Computed values

| compound | space group | theory | highest polar longitudinal frequency [cm-1] |
|---|---|---|---|
| chromium tetrafluoride | C2/c | r²SCAN+U+rVV10 and HSE06 | 831 |
| BiCuMo2O8 | P1 | r2SCAN | 870 |